First-principles data

r2SCAN+SOC gives V2Se3 (C2/c) a spin magnetisation of 0.47 T.